First-principles data

## Fe5Co6Ge [Immm]
DFT-r2SCAN results
average energy of a set of vacancies: 1.46 eV

## hexagonal C40 TiSi₂
DFT-r2SCAN results
average energy of a set of vacancies: 2.55 eV